Calculated properties

Compound & Space group & Functional & Result \\
\hline
copper sulphate & I4̄ & DFT-r2SCAN & unit cell volume 152.4 Å³; number of formula units Z 2; volume per atom 12.70 Å³ \\
CsKO₈BrCl & R3m & SevenNet-l3i5 (machine-learned potential) & conventional cell volume (hexagonal axes) 701.2 Å³; number of formula units Z 3 \\
Tl₂ZrSe₃ & P2₁/m & r2SCAN+rVV10 & unit-cell volume (12 atoms) 335.2 Å³ \\
ordered PbSe₀.₅Te₀.₅ & R3̄m & PET-MAD-S 1.6 (machine-learned potential) & conventional cell volume (hexagonal axes, 12 atoms) 388.6 Å³ \\
Au₂Cu₂SnSb & I4mm & MACE-MPA-0 (machine-learned potential) & unit cell volume (Z = 2) 228.6 Å³ \\
cotunnite-type SrH2 & Pnma & optB88-vdW & volume of the unit cell 176.9 Å³; number of formula units Z 4 \\
Zr₂Cr₂AlC₃ & P6₃/mmc & MACE-MPA-0 (machine-learned potential) & conventional cell volume (16 atoms) 195.4 Å³; volume per atom 12.21 Å³ \\
CdCrSi₄O₁₀ & P4/ncc & DFT-HSE06 & volume of the conventional unit cell (Z = 4) 821.7 Å³ \\
WNb₃C₃ & R3m & HSE12s & unit-cell volume (hexagonal axes, 21 atoms) 249.1 Å³; volume per atom 11.86 Å³ \\
Pb₃CdS₂Te₂ & C2/m & PET-OMAD-S (machine-learned potential) & unit cell volume (Z = 2) 445.2 Å³ \\
CaCu₃Mn₄O₁₂ & Im3̄ & PBE+U & unit cell volume 405.2 Å³; number of atoms in the cell 40 \\
Rh₂CoSb & I4/mmm & DFT-r2SCAN & cell volume V (8 atoms) 116.5 Å³ \\
AuNiP & P4/nmm & TM & volume of the conventional unit cell 83.32 Å³; number of formula units Z 2 \\
hexagonal zinc(II) selenide & - & Stillinger-Weber (force field) & unit-cell volume 91.09 Å³; number of formula units Z 2 \\
LaTiSO₆ & P312 & MACE-MPA-0 (machine-learned potential) & unit cell volume (9 atoms) 109.9 Å³ \\
V2MoTe5Se & Cm & r2SCAN+rVV10 & unit cell volume 451.3 Å³; number of atoms in the cell 18; volume per atom 25.07 Å³ \\
CoAl₆ & Immm & DFT-PBE & cell volume V 208.6 Å³; number of formula units Z 2 \\
La₂Pt₂Pd₂P₃ & I4̄m2 & DFT-PBEsol & volume of the conventional unit cell (Z = 2) 330.4 Å³ \\
LiTaSe₃ & R3c & DFT-r2SCAN & unit-cell volume (hexagonal axes) 663.7 Å³; number of formula units Z 6 \\
B2 MgLa & Pm3̄m & r2SCAN-L & unit cell volume 61.65 Å³; number of formula units Z 1 \\
NbW3 & Fm-3m & SevenNet-l3i5 (machine-learned potential) & unit cell volume (Z = 4) 267.2 Å³ \\
BiSb3Si2O10 & P1 & MACE-MPA-0+D3(BJ) (machine-learned potential) & cell volume V 221.2 Å³; number of atoms in the cell 16 \\
Mn2FeO3 & Immm & r2SCAN+U & cell volume V (Z = 2) 128.4 Å³; volume per atom 10.70 Å³ \\
Nd₂CrN₃ & Immm & DFT-r2SCAN & cell volume V (12 atoms) 173.3 Å³; volume per atom 14.44 Å³ \\
CaLa₃Ir & C2 & DFT-r2SCAN & unit cell volume 698.6 Å³; number of formula units Z 4 \\
B₃N₂As & I4̄m2 & DFT-r2SCAN & unit-cell volume (12 atoms) 98.35 Å³; volume per atom 8.196 Å³ \\
ordered Hf₀.₅Zr₀.₅O₂ & I4₁/a & MACE-MPA-0 (machine-learned potential) & volume of the unit cell (24 atoms) 276.9 Å³; volume per atom 11.54 Å³ \\
SrTa₂As₂O₉ & R3̄m & DFT-r2SCAN & cell volume (hexagonal axes, Z = 3) 631.7 Å³ \\
HfTiO4 & I41/amd & DFT-PBEsol & volume of the unit cell (24 atoms) 289.2 Å³ \\
LuCuSn2 & P4/nmm & DFT-PBEsol & volume of the conventional unit cell (8 atoms) 165.9 Å³; volume per atom 20.74 Å³ \\
CsTlHgS2 & P2/c & PET-OMAD-S (machine-learned potential) & unit cell volume 343.3 Å³; number of formula units Z 2; volume per atom 34.33 Å³ \\
In₂GaP₂Sb & I4̄m2 & PET-OMat-S (machine-learned potential) & unit cell volume (12 atoms) 329.8 Å³ \\